First-principles data

When Cu2(AsO4)Cl (P21/m, monoclinic) is calculated with r2SCAN, the elastic modulus c44 is 31.7 GPa, the elastic modulus c55 is 31.7 GPa, the elastic modulus c66 is 26.5 GPa, the elastic modulus c15 is 12.7 GPa, the elastic modulus c25 is 6.1 GPa and the elastic modulus c35 is 16.6 GPa.

When YScO2Se (P21/m, monoclinic) is calculated with r2SCAN, the electric field gradient V_zz at Y is 4.37 ×10²¹ V/m², the quadrupole asymmetry parameter for yttrium is 0.53, the electric field gradient V_zz at Sc is 4.28 ×10²¹ V/m², the quadrupole asymmetry parameter for scandium is 0.53, the magnitude of the Sc quadrupole coupling constant is 22.7 MHz and the highest ν_NQR(Sc) is 4.73 MHz.

We ran r2SCAN on Zr3Si (Pnma) and found that its nearest-neighbour bond length d(Zr–Si) is 2.74 Å.

We ran r2SCAN on Bi2Cu5B4O14 (P-1) and found that its bulk modulus K is 65 GPa.

When RbTiVBr6 (C2/c, monoclinic) is calculated with r2SCAN+U+rVV10 shifted to the HSE06 gap, the refractive index at 589 nm at 7° to the c axis is 1.87, the refractive index n along [010] at λ = 589 nm is 1.98 and the principal refractive index at 589 nm (axis close to the bc-plane normal) is 2.00.

When MoBO4 (I-4, tetragonal) is calculated with PET-OMat-S (machine-learned potential) (remark: doubtful: it relaxed to a cell whose proportions differ from the given one's by over 8%), the lowest zone-center optical phonon frequency (negative if imaginary) is 129.0 1/cm.

When a Cu vacancy defect (VCu) in BaCuScTe2Se (Cmcm, orthorhombic) is calculated with HSE06, the (0/−) charge transition level above the VBM is 0.01 eV and the (0/−) charge transition level below the CBM is 1.00 eV.

We ran r2SCAN on Li4LaPd2 (110) (P42/mnm, tetragonal) and found that its WF is 2.84 eV.